Simulation summary

P2Se5 (Fdd2) (on the lattice of As2Se5) was studied in HSE06 hybrid DFT, where its calculated lowest direct bandgap equals 2.998 eV.
In8AlGaP6Sb4 (#5) (+1.5% shear strain between [100] and [010]) was studied in HSE03+SOC, where its calculated lowest direct bandgap equals 0.349 eV.
Within evGW@r²SCAN, α-tin selenide (#62) (+1.6% uniaxial strain along [100], other dimensions held) is found to have a calculated lowest direct bandgap of 1.451 eV. In experiments on unstrained SnSe (Pnma), the smallest direct gap is 1.3 eV.
Within revM06, pyrochlore indium germanate (+2.4% uniaxial strain along [110]) is found to have a calculated lowest direct bandgap of 5.197 eV. When unstrained In2Ge2O7 (C2/m) is measured, the band gap is 4.43 eV.